We ran r2SCAN on BaNi₂Ge₂ (space group I4/mmm, no. 139) and found that its V/N is 20 Å³ per atom. We ran r2SCAN on Y₂TiZnAs₂O₂ (space group P4̄m2, no. 115) and found that its As quadrupolar coupling magnitude is 94.3 MHz and its highest zero-field quadrupole resonance frequency of the As nuclei is 50.9 MHz. We ran optB86b-vdW on La₄Te₂Br₃ (space group P3̄m1, no. 164) and found that its E_exfol is 16.3 meV/Å². We ran r2SCAN on Zr₂VSi₂ (space group P4/mbm, no. 127) and found that its second-order elastic constant C11 is 245 GPa, its second-order elastic constant C12 is 98.7 GPa, its second-order elastic constant C13 is 96.0 GPa, its second-order elastic constant C33 is 230 GPa, its second-order elastic constant C44 is 137 GPa and its second-order elastic constant C66 is 99.3 GPa. We ran r2SCAN on the oxygen vacancy neighboring a hydrogen interstitial in hexagonal La₂O₃ (space group P3̄m1, no. 164) and found that its (−2/−3) defect level above the top of the valence band is 4.26 eV. We ran WC on ZrZnAg2 (space group I-4m2) and found that its density of states within about 0.2 eV of the Fermi energy is 0.403 states/eV per atom and its avg. Fermi velocity vF is 4.604 10⁵ m/s. We ran HISS on Ag2ZnPbS4 (space group I-4) and found that its theoretical Eg (direct) is 1.362 eV and its hole effective mass mh* harmonically averaged over directions is 0.397 m_0. When Y₃CuS (space group Pnma, no. 62) is calculated with r2SCAN, the electronic DOS at the Fermi energy is 0.45 per eV per atom. When BaTaVO₆ (space group P3, no. 143) is calculated with r2SCAN, the V/N is 15 Å³ per atom. When Ca₂LaCu₉ (space group R3̄m, no. 166) is calculated with r2SCAN, the L* (CIELAB colour) is 82, the CIE a* is 2, the CIELAB b* is 7 and the C* value in CIELAB color space is 8. When Co₄Pd (space group C2/c, no. 15) (double counting: fixed, bands: pbesol, kelvin: 600) is calculated with PBEsol+DMFT at 600 K with a fixed double counting, the DMFT magnetic-ion character of the band-edge states (lesser of the two edge values, 0 if there is no gap or a broad band defines it) is 0.00 %. When HfZrZn₂Ga₄ (space group I4/mmm, no. 139) (biaxial ε∥ = +1%, (110) plane) is calculated with PET-OMat-S (machine-learned potential), the energy relative to the unstrained structure is 2.013 meV atom⁻¹ and the mean in-plane normal stress in the tension-positive convention is 1.863 GPa.